Q: What does r2SCAN give for ZrFe4P2 in P42/mnm?
A: The rms thermal displacement of Zr atoms parallel to c at 298 K is 0.079 Å, the rms vibrational amplitude of zirconium in a direction perpendicular to c at 298 K is 0.079 Å, the rms thermal displacement of Fe atoms parallel to c at 298 K is 0.091 Å, the rms vibrational amplitude of iron in a direction perpendicular to c at 298 K is 0.082 Å, the rms thermal displacement of P atoms parallel to c at 298 K is 0.075 Å and the rms vibrational amplitude of phosphorus in a direction perpendicular to c at 298 K is 0.091 Å.

Task: estimate the r2SCAN result for Mg16RhAl12 in R3m.
Answer: formation energy from the elements -0.1 eV per atom

Q: What does DD-RSH-CAM give for Si on O's site in rutile TiO2 in P42/mnm?
A: The zero-phonon line (ZPL) for hole capture at q = +3 is 3.28 eV, the relaxation energy for hole capture in charge state +3 is 1.02 eV, the average phonon energy for hole capture in charge state +3 is 86 meV, the S (Huang–Rhys, lower bound) for h⁺ capture at q = +3 is 11.9 and the emission peak energy for radiative hole capture in charge state +3 is 2.26 eV.

Q: What does r2SCAN give for FeCoAg2 in I4/mmm (remark: the magnetic order is undecided)?
A: The net magnetic moment μ is 1.3 μ_B/atom.

Q: What does HSE06 give for CsTl2TaO4 in Cm?
A: The formation energy from the elements is -1.9 eV per atom.

Task: estimate the r2SCAN result for Sc2MoO6 in P321.
Answer: bulk modulus 168 GPa

Task: estimate the r2SCAN+rVV10 result for KCeCuTe3 in Cmcm.
Answer: formation energy from the elements -1.1 eV per atom

Task: estimate the r2SCAN+rVV10 result for Sc(NO3)3·5H2O in P-1.
Answer: per-atom electron population of the occupied O(2p) states 4.7 and centre of gravity of the occupied O 2p states with respect to the top of the valence band -3.46 eV

Task: estimate the HSE06 result for CsKGeCl6 in F-43m (remark: without LO-TO splitting).
Answer: maximum zone-center phonon frequency (no LO-TO splitting) 312 cm⁻¹

Task: estimate the r2SCAN result for HfCo2B2 in I4/mmm.
Answer: formation energy from the elements -0.6 eV per atom

Task: estimate the r2SCAN result for Ti8C4ON3 in R-3m.
Answer: ρλ along the worst axis 13.6 ×10⁻¹⁶ Ω m²

Task: estimate the r2SCAN result for Ti4InC in Cmcm.
Answer: theoretical band gap Eg 0.0 eV

Q: What does HSE06+SOC give for an InxGa1−xAs (x = 0.125)/AlAs1−xPx (x = 0.0625) heterostructure on GaAs(001)?
A: The conduction-band offset (second layer minus the first layer) is 0.234 eV, the valence-band offset (first layer minus the second layer) is 0.663 eV, the theoretical energy gap of the first layer is 1.089 eV and the theoretical energy gap of the second layer is 1.987 eV.

Q: What does r2SCAN give for Sr2GaIrO6 in P21/c?
A: The average electron effective mass is 2.60 m₀.

Task: estimate the r2SCAN result for the (101) surface of Hf2Co2Ir2GaAl in P-4m2 (ending in half a plane of Co over GaAl and, on the other side, ending in half a plane of Co over 2 Hf).
Answer: surface energy γ̄ (mean of top and bottom surfaces) 2.32 J/m^2 and directionally averaged mean tensile surface stress f 1.8 N/m

Task: estimate the r2SCAN result for MgAuF5 in P-1 (at 300 K).
Answer: median group velocity of heat-carrying phonons along the direction of highest thermal conductivity 2.1 km/s and median heat-carrier lifetime in the most thermally conductive direction 6.9 ps

Task: estimate the r2SCAN shifted to the HSE06 gap result for Bi2MgSnO6 in P21/c.
Answer: direct-transition absorption onset at α = 1 × 10⁴ cm⁻¹ 4.19 eV, theoretical onset–gap separation (E_onset − E_gap) 0.16 eV, direct-transition absorption onset at α = 10 × 10⁴ cm⁻¹ 4.41 eV, coefficient of direct absorption for 589 nm light 0.00 per μm and maximum theoretical PV efficiency for a 0.5-micrometer-thick absorber (direct absorption only) 0.0 %

Task: estimate the r2SCAN+rVV10 result for CsAgHfSe3 in P21/m.
Answer: mean net atomic charge of Cs from Bader analysis 0.80 e, mean net atomic charge of Ag from Bader analysis 0.19 e, mean net atomic charge of Hf from Bader analysis 2.10 e and mean net atomic charge of Se from Bader analysis -1.03 e

Q: What does r2SCAN give for a random alloy of Hf0.25V0.75N in Fm-3m?
A: The mean Hf–N NN distance is 2.17 Å and the mean V–N NN distance is 2.14 Å.

Task: estimate the optB88-vdW result for Cd6HfO8 in Fm-3m.
Answer: cell volume per atom 14 Å^3/atom

Q: What does r2SCAN give for RbCaBrCl2 in P4/mmm?
A: The band gap Eg neglecting spin-orbit coupling (r2SCAN) is 5.42 eV.

Task: estimate the r2SCAN result for BaRh3Si2 in P6/mmm.
Answer: Bader volume averaged over Ba sites 22.4 Å3, Bader volume averaged over Rh sites 19.0 Å3 and Bader volume averaged over Si sites 12.3 Å3

Q: What does r2SCAN give for MgSi in Pnma?
A: The g(EF) is 0.27 per eV per atom.

Q: What does r2SCAN shifted to the HSE06 gap give for Li2InRhO4 in P2/m?
A: The static index of refraction (electronic only) is 2.12, the ε∞ is 4.49, the 589 nm refractive index is 2.18, the zero-frequency electronic birefringence Δn(0) is 0.174, the birefringence Δn at 589 nm is 0.201 and the νd is 24.

Q: What does r2SCAN give for BaMo3Se3 in P63/m?
A: The Mo NQCC (absolute value) is 3.62 MHz, the highest Mo NQR frequency is 0.973 MHz, the principal component of the electric field gradient at the selenium site is -8.38 ×10²¹ V/m² and the (Vxx − Vyy)/Vzz at the Se site is 0.52.

Task: estimate the HSE06 result for NaLaCd2O4 in I4/mmm.
Answer: theoretical band gap Eg 1.7 eV

Q: What does MACE-MPA-0 (machine-learned potential) give for Ni3Cu3Ga2 in Pmmm?
A: The cell volume per atom is 12 Å^3/atom.

Task: estimate the HSE06 result for TaCuSn in P63/mmc.
Answer: lowest zone-center optical phonon frequency (negative if imaginary) 69.17 cm⁻¹

Q: What does r2SCAN+U give for NaUI6 in C2?
A: The distance to the convex hull is 35 meV per atom and the D_calc is 4.67 g/cm³.

Q: What does rev-vdW-DF2 give for Li4SrSb2 in R-3m (+4.5% shear strain between [1-100] and [0001]) (remark: without LO-TO splitting)?
A: The maximum zone-center phonon frequency (no LO-TO splitting) is 397 cm⁻¹.

Task: estimate the r2SCAN with HSE06 band edges result for Eu on Ca's site in Sr3CaHf4O12 in Pm (remark: Its formation energy is below zero at every Fermi level, so either the crystal takes up this defect in bulk, or a competing phase that would limit it isn't listed).
Answer: (+/0) charge transition level above the VBM 3.05 eV and (+/0) charge transition level below the CBM 2.86 eV

Q: What does r2SCAN+rVV10 give for (C6H12N10)Cl2 in P-1?
A: The effective mass mn* for electrons 4° away from the a axis is 0.72 m₀ and the electron effective mass along [010] is 5.5 m₀.